Simulation summary

| formula | symmetry | functional | result |
|---|---|---|---|
| CuP₂ | Pna2₁ | r²SCAN | imaginary part of the dielectric constant due to interband transitions at 0.5 eV 42; imaginary part of the dielectric constant due to interband transitions at 0.75 eV 25; imaginary part of the dielectric constant due to interband transitions at 1 eV 20; imaginary part of the dielectric constant due to interband transitions at 1.25 eV 17; imaginary part of the dielectric constant due to interband transitions at 1.5 eV 13; imaginary part of the dielectric constant due to interband transitions at 2 eV 9.5 |
| Y₂IrPt₃Ge₄ | P4̄m2 | r²SCAN | imaginary part of the dielectric constant due to interband transitions at 0.5 eV 33; imaginary part of the dielectric constant due to interband transitions at 0.75 eV 23; imaginary part of the dielectric constant due to interband transitions at 1 eV 21; imaginary part of the dielectric constant due to interband transitions at 1.25 eV 23; imaginary part of the dielectric constant due to interband transitions at 1.5 eV 21; imaginary part of the dielectric constant due to interband transitions at 2 eV 16 |
| SrLaNi₈B₂ | P6/mmm | r²SCAN | imaginary part of the dielectric constant due to interband transitions at 3 eV 12; imaginary part of the dielectric constant due to interband transitions at 5 eV 7.3 |
| Pt₂ZnAl | I4/mmm | r²SCAN | imaginary part of the dielectric constant due to interband transitions at 0.5 eV 22; imaginary part of the dielectric constant due to interband transitions at 0.75 eV 13; imaginary part of the dielectric constant due to interband transitions at 1 eV 13; imaginary part of the dielectric constant due to interband transitions at 1.25 eV 12; imaginary part of the dielectric constant due to interband transitions at 1.5 eV 10; imaginary part of the dielectric constant due to interband transitions at 2 eV 8.3 |
| Mg2Pt4AlSi3 | P-4m2 | r²SCAN | imaginary part of the dielectric constant due to interband transitions at 0.5 eV 68; imaginary part of the dielectric constant due to interband transitions at 0.75 eV 51; imaginary part of the dielectric constant due to interband transitions at 1 eV 35; imaginary part of the dielectric constant due to interband transitions at 1.25 eV 29; imaginary part of the dielectric constant due to interband transitions at 1.5 eV 22; imaginary part of the dielectric constant due to interband transitions at 2 eV 14 |
| Sr₂MgPd₃Sb₄ | P4̄m2 | r²SCAN | imaginary part of the dielectric constant due to interband transitions at 0.5 eV 63; imaginary part of the dielectric constant due to interband transitions at 0.75 eV 33; imaginary part of the dielectric constant due to interband transitions at 1 eV 21; imaginary part of the dielectric constant due to interband transitions at 1.25 eV 16; imaginary part of the dielectric constant due to interband transitions at 1.5 eV 8.6; imaginary part of the dielectric constant due to interband transitions at 2 eV 4.3 |
| La₂Ni₄Sn₃Sb | P4̄m2 | r²SCAN | imaginary part of the dielectric constant due to interband transitions at 3 eV 11; imaginary part of the dielectric constant due to interband transitions at 5 eV 7.9 |
| Ti₄NbIn₃ | I4/mmm | r²SCAN | imaginary part of the dielectric constant due to interband transitions at 0.5 eV 52; imaginary part of the dielectric constant due to interband transitions at 0.75 eV 37; imaginary part of the dielectric constant due to interband transitions at 1 eV 36; imaginary part of the dielectric constant due to interband transitions at 1.25 eV 36; imaginary part of the dielectric constant due to interband transitions at 1.5 eV 34; imaginary part of the dielectric constant due to interband transitions at 2 eV 27 |
| ordered LaNi₂In₀.₅Al₀.₅ | P3̄m1 | r²SCAN | imaginary part of the dielectric constant due to interband transitions at 0.5 eV 47; imaginary part of the dielectric constant due to interband transitions at 0.75 eV 26; imaginary part of the dielectric constant due to interband transitions at 1 eV 25; imaginary part of the dielectric constant due to interband transitions at 1.25 eV 21; imaginary part of the dielectric constant due to interband transitions at 1.5 eV 17; imaginary part of the dielectric constant due to interband transitions at 2 eV 18 |
| Y₈As₃PSe₄ | R3̄m | r²SCAN | imaginary part of the dielectric constant due to interband transitions at 0.5 eV 3.3; imaginary part of the dielectric constant due to interband transitions at 0.75 eV 4.7; imaginary part of the dielectric constant due to interband transitions at 1 eV 5.5; imaginary part of the dielectric constant due to interband transitions at 1.25 eV 2.4; imaginary part of the dielectric constant due to interband transitions at 1.5 eV 1.4; imaginary part of the dielectric constant due to interband transitions at 2 eV 0.93 |
| Mo2Al13 | P-1 | r²SCAN | imaginary part of the dielectric constant due to interband transitions at 3 eV 33; imaginary part of the dielectric constant due to interband transitions at 5 eV 8.4 |
| TiVC₂ | R3̄m | r²SCAN | imaginary part of the dielectric constant due to interband transitions at 3 eV 20; imaginary part of the dielectric constant due to interband transitions at 5 eV 13 |
| Ca5Pb3 | P63/mcm | r²SCAN | imaginary part of the dielectric constant due to interband transitions at 0.5 eV 20; imaginary part of the dielectric constant due to interband transitions at 0.75 eV 13; imaginary part of the dielectric constant due to interband transitions at 1 eV 10; imaginary part of the dielectric constant due to interband transitions at 1.25 eV 15; imaginary part of the dielectric constant due to interband transitions at 1.5 eV 13; imaginary part of the dielectric constant due to interband transitions at 2 eV 15 |
| Sr₃Au₂In | P4/mmm | r²SCAN | imaginary part of the dielectric constant due to interband transitions at 0.5 eV 50; imaginary part of the dielectric constant due to interband transitions at 0.75 eV 36; imaginary part of the dielectric constant due to interband transitions at 1 eV 18; imaginary part of the dielectric constant due to interband transitions at 1.25 eV 15; imaginary part of the dielectric constant due to interband transitions at 1.5 eV 9.3; imaginary part of the dielectric constant due to interband transitions at 2 eV 6.4 |
| IrAgIn₄ | I4/mcm | r²SCAN | imaginary part of the dielectric constant due to interband transitions at 0.5 eV 103; imaginary part of the dielectric constant due to interband transitions at 0.75 eV 58; imaginary part of the dielectric constant due to interband transitions at 1 eV 39; imaginary part of the dielectric constant due to interband transitions at 1.25 eV 27; imaginary part of the dielectric constant due to interband transitions at 1.5 eV 18; imaginary part of the dielectric constant due to interband transitions at 2 eV 12 |
| Nb₁₀C₇ | C2/m | r²SCAN | imaginary part of the dielectric constant due to interband transitions at 0.5 eV 87; imaginary part of the dielectric constant due to interband transitions at 0.75 eV 55; imaginary part of the dielectric constant due to interband transitions at 1 eV 41; imaginary part of the dielectric constant due to interband transitions at 1.25 eV 34; imaginary part of the dielectric constant due to interband transitions at 1.5 eV 29; imaginary part of the dielectric constant due to interband transitions at 2 eV 22 |